DFT results

We ran r2SCAN+rVV10 on KMgBr3 (space group P63/mmc, hexagonal) and found that its cell volume (10 atoms) is 297.3 Å³.
When Ti6N5 (space group C2/m, monoclinic) is calculated with r²SCAN, the cell volume is 226.8 Å³ and the number of atoms in the cell is 22.
We ran r²SCAN on Ni7Pt5 (space group Pmmm, orthorhombic) and found that its cell volume (Z = 1) is 153.5 Å³ and its volume per atom is 12.79 Å³.
We ran r²SCAN on Ir4CuGa3 (space group I4/mmm, tetragonal) and found that its cell volume (16 atoms) is 216.7 Å³.